DFT results

[r2SCAN] LuCuTe2(10-12) surface (#156): surface energy = 0.3 J/m2
[r2SCAN] Sc2AlSi2(100) surface (#127), terminated by a half-occupied layer of Al over Si: surface energy = 1.4 J/m2
[r2SCAN] ZrCr2 (Cmcm), (110) surface, ending in Zr2Cr over 2 Cr: surface energy = 1.9 J/m2
[r2SCAN] RbBa3O2(101) surface (#11): surface energy = 0.1 J/m2